Calculated properties

V2Ti2S7Se in P3m1; PBE+D3(BJ); conventional cell volume: 208.2 Å³; number of formula units Z: 1
YCuZnAl2 in I4mm; HSE06; unit-cell volume: 179.3 Å³; number of atoms in the cell: 10; volume per atom: 17.93 Å³
Mg2YPd2 in I4/mmm; r2SCAN+rVV10; conventional cell volume: 199.0 Å³; number of formula units Z: 2
Fe5Co2Sn in I4/mmm; MACE-MPA-0 (machine-learned potential) (remark: doubtful: it relaxed to a cell whose proportions differ from the given one's by over 8%); cell volume V (Z = 2): 203.9 Å³
Cd2Zn2S3Se in P3m1; PBEsol; cell volume: 181.5 Å³; number of atoms in the cell: 8
GdY2N3 in P-3m1; PBEsol; unit cell volume (Z = 1): 87.09 Å³
La6Sb3Se2S in C2/m; TM; unit-cell volume: 736.7 Å³; number of formula units Z: 2; volume per atom: 30.70 Å³
GaTeI in Pnnm; r2SCAN+D4; unit cell volume (12 atoms): 425.9 Å³; volume per atom: 35.49 Å³
C16 Zr2Fe; PET-OMat-S (machine-learned potential); cell volume: 224.8 Å³; number of atoms in the cell: 12
Fr2CdH4 in I4/mmm; HISS; cell volume V (14 atoms): 298.9 Å³
CaGdO2 in R-3m; r2SCAN; volume of the conventional unit cell (hexagonal axes): 169.2 Å³; number of formula units Z: 3
Mn6ZnGaN2 in Fm-3m; r2SCAN; cell volume: 486.8 Å³; number of atoms in the cell: 40
CeCoGeH in P4/nmm; SOGGA11; cell volume (Z = 2): 117.1 Å³; volume per atom: 14.64 Å³
Ag6Zn6Ga in P6/mmm; r2SCAN; conventional cell volume: 211.1 Å³; number of formula units Z: 1
GeSi8C in R3m; vdW-DF3-opt2; conventional cell volume (hexagonal axes, 30 atoms): 558.1 Å³; volume per atom: 18.60 Å³
Ba2I3Br in P-4m2; PET-OMat-S+D3(BJ) (machine-learned potential); unit-cell volume: 268.0 Å³; number of formula units Z: 1; volume per atom: 44.67 Å³
Ba2AgBiTi4O12 in Amm2; r2SCAN; unit-cell volume: 513.2 Å³; number of formula units Z: 2
hexagonal InGaO3; PBEsol; conventional cell volume: 115.8 Å³; number of atoms in the cell: 10; volume per atom: 11.58 Å³
GeC in R3m; r2SCAN; unit-cell volume (hexagonal axes): 644.1 Å³; number of atoms in the cell: 54
Cd8Si8Sb15S in C2; HSEsol; volume of the conventional unit cell: 1853 Å³; number of formula units Z: 2
PrAu3Tl2 in P63/mmc; PBEsol; conventional cell volume (12 atoms): 268.9 Å³; volume per atom: 22.41 Å³
AlGaS2Se in Cm; PBEsol; conventional cell volume: 223.9 Å³; number of formula units Z: 2; volume per atom: 22.39 Å³
Pb4SnSe2Te3 in R-3m; HSE06; unit cell volume (hexagonal axes, Z = 3): 956.7 Å³
ScOBr in R-3m; r2SCAN+D4; cell volume (hexagonal axes, 18 atoms): 321.8 Å³